[r2SCAN+rVV10] HgTe2Zn [P-4m2]: B0 = 48 GPa
[r2SCAN+U] CoO8S2 [P1]: ΔE_hull = 141 meV atom⁻¹, D_calc = 2.92 g/cm^3
[LDA] Cs3RbAu2P2 [Pm]: calculated band gap Eg = 0.49 eV
[rVV10] C10H8I2N2Pt [C2/c], at 6 GPa: calculated Eg^dir = 1.217 eV
[r2SCAN+U] Ba2MgNpO6 [Fm-3m]: ΔE_hull = 0.0 meV atom⁻¹, D_calc = 7.19 g/cm^3
[r2SCAN] Ba0.35Sr0.65MoO4 [I41/a], random alloy: ΔH_mix = 6.1 meV atom⁻¹, regular-solution coefficient of the mixing energy = 0.161 eV per shared site, D_calc = 4.77 g/cm^3, (V − V_Vegard)/V_Vegard = 0.1 %
[HSE06] MgZn3Se4 [P-43m], (100) surface, ending in half a plane of Zn over 2 Se, from the bulk band edges: surface EA = 3.56 eV
[r2SCAN+rVV10 shifted to the HSE06 gap] Cs2Ag3Br5 [C2/m]: optical absorption edge at 1 μm⁻¹ (direct transitions only) = 3.45 eV, calculated absorption threshold measured from the band-gap energy = 0.29 eV, optical absorption edge at 10 μm⁻¹ (direct transitions only) = 4.75 eV, optical absorption coefficient for vertical transitions at a wavelength of 589 nm = 0.00 per μm, ideal solar cell efficiency for a 0.5 μm thick absorber with direct absorption only = 1.4 %
[r2SCAN] Y2PdGa [P21/m], (100) surface, ending in Ga over Y: mean in-plane tensile surface stress = 0.7 N/m
[r2SCAN] Al2LaPt5 [Immm]: density of states at the Fermi level with spin-orbit coupling = 0.44 per eV per atom, cohesion energy calculated with SO coupling = 5.58 eV/atom
[PBEsol] Zr2NS [P63/mmc]: lowest Γ-point phonon frequency excluding acoustic modes (imaginary reported as negative) = 105.7 cm-1, phonon resistivity ρph perpendicular to c at T = 300 K = 16.24 uOhm cm, e-ph resistivity at 300 K (I ∥ c) = 37.71 uOhm cm, electron-phonon coupling parameter = 0.513, conduction-electron mean free path at 300 K = 6.075 nm
[r2SCAN] CaPt3Y2 [P4/mmm]: product of resistivity and electron mean free path along the least favourable axis = 11.7 ×10⁻¹⁶ Ω m²
[r2SCAN+rVV10] C12H8Cu2N4S3 [P2/c]: shortest C–H distance = 1.08 Å, shortest C–N distance = 1.17 Å, dNN(C–C) = 1.38 Å, shortest C–S distance = 1.64 Å, shortest Cu–N distance = 1.89 Å
[r2SCAN] AlAu4Ti [Cmmm]: elastic stiffness constant C11 = 268 GPa, elastic stiffness constant C12 = 135 GPa, elastic stiffness constant C13 = 75.5 GPa, elastic stiffness constant C22 = 251 GPa, elastic stiffness constant C23 = 137 GPa, elastic stiffness constant C33 = 267 GPa
[r2SCAN+rVV10] I4/mmm Pt2Si(112) on R-3c AlF3(10-14), fit 3: minimum atom–atom distance between film and substrate = 1.80 Å, interfacial dipole energy = -2.04 eV
[r2SCAN] Au2PdZn [I4/mmm]: unscreened Drude plasma energy = 7.01 eV, smallest principal Drude plasma energy ħω_p = 6.44 eV, Q_LSP (−ε′/ε″) at 633 nm = 0.64, solar absorptivity of the opaque material = 31 %, daylight transmittance of a 10 nm film = 31 %, width of the energy range where the principal components of Re ε differ in sign = 0.00 eV
[r2SCAN] As4LaMn6 [P-6m2]: net magnetization = 0.07 μB per atom
[r2SCAN+rVV10 with HSE06 band edges] CaNb2O4(100) covered by ZnTe(100): ΔEv (ZnTe relative to CaNb2O4) = -0.83 eV, ΔEc (ZnTe relative to CaNb2O4) = -0.89 eV
[G₀W₀@HSE06 with spin-orbit coupling] BiCaCd2GeNa [P21/m], start: HSE06: G0W0 class margin = 0.16 eV, E_inv (G0W0, negative for inverted bands) = -0.20 eV, persistent inversion energy in the single-shot GW approximation = -0.16 eV
[HSE06 with spin–orbit coupling] CuO3Ta [Pnma], conduction electrons: thermopower at 600 K for a doping level of 1e+18 cm⁻³ = -706 μV/K, thermopower at 600 K for a doping level of 1e+19 cm⁻³ = -508 μV/K, thermopower at 600 K for a doping level of 1e+20 cm⁻³ = -316 μV/K, thermopower at 600 K for a doping level of 1e+21 cm⁻³ = -137 μV/K
[r2SCAN] Al3Ba2GaSe8 [Pm]: mean electronic dielectric constant ε∞ = 4.845, directionally averaged long-wavelength refractive index = 2.201
[HSE06] cubic La2O3 [Ia-3], Zr on La's site, site 8a at 0 0 0: no-phonon line energy for hole trapping by the defect in charge state 0 = 4.49 eV, Franck–Condon relaxation energy on hole trapping by the 0 charge state = 0.94 eV, mean phonon energy of the q → q + 1 hole-capture transition with q = 0 = 46 meV, lower bound on the HR factor for hole capture at charge 0 = 20.4, ΔEb (classical, nonradiative hole capture, q = 0) = 3.36 eV, Eem (radiative h⁺ capture, initial charge 0) = 3.55 eV
[r2SCANh, of the electrons alone, at long wavelengths] Li2TeO4 [P4122]: birefringence = 0.028, optical refractive index = 1.745
[HSE06+D3] F4Sn [C2/c], under 1 GPa pressure: calculated band gap Eg = 5.49 eV